formula	space group	system	theory	result
ordered Zr0.25Ti1.75N	Amm2	under uniaxial strain of +2.4% in the [100] direction	PET-OMat-S (machine-learned potential)	energy relative to the unstrained cell 7.126 meV/atom; uniaxial stress, positive in tension 6.972 GPa
Fe(TeO3)F	P21/c	-	r2SCAN+U	mean spins with what they induce (Fe) 5 μB